crystal & space group & theory & average volume per atom [A^3/atom] \\
\hline
In4N2AsSb & Pmm2 & PET-OMAD-S (machine-learned potential) & 22.4 \\
InScZnS$_3$ & #63 & r²SCAN & 22.3 \\